| Formula | Symmetry | Method | Remark | Result |
|---|---|---|---|---|
| Rb4Ta3NbO12 | #229 | r2SCAN+D3(BJ) | - | unit cell volume 521.6 Å³; number of formula units Z 2; volume per atom 13.04 Å³ |
| NbTi3C4 | #65 | r²SCAN | - | unit cell volume 166.9 Å³; number of formula units Z 2 |
| CuSiO3 | Pnma | r2SCAN+U | - | unit cell volume (Z = 4) 206.4 Å³ |
| Ta6V2Pd | Immm | SevenNet-0 (machine-learned potential) | doubtful: it relaxed to a cell whose proportions differ from the given one's by over 8% | unit cell volume (18 atoms) 307.5 Å³ |
| Pb2GeSe2Te | P3m1 | PBEsol | - | unit cell volume (6 atoms) 166.4 Å³; volume per atom 27.73 Å³ |
| HfWVN3 | #44 | PBEsol | - | unit cell volume (Z = 2) 125.6 Å³ |
| HfTi2Cu4Si4 | #44 | CHGNet 0.3.0 (machine-learned potential) | - | unit cell volume (22 atoms) 308.0 Å³; volume per atom 14.00 Å³ |
| Ca2Sn2As3 | C2/m | r2SCAN+rVV10 | - | unit cell volume 379.8 Å³; number of formula units Z 2 |
| Ba3GeO | #62 | PBEsol | - | unit cell volume (20 atoms) 595.9 Å³ |
| epsilon-molybdenum trioxide | - | rev-vdW-DF2 | - | unit cell volume (Z = 2) 102.1 Å³; volume per atom 12.76 Å³ |
| NaAuI6 | #2 | r²SCAN | - | unit cell volume (Z = 1) 361.4 Å³ |
| WMo14 | #87 | r²SCAN | - | unit cell volume 469.8 Å³; number of formula units Z 2; volume per atom 15.66 Å³ |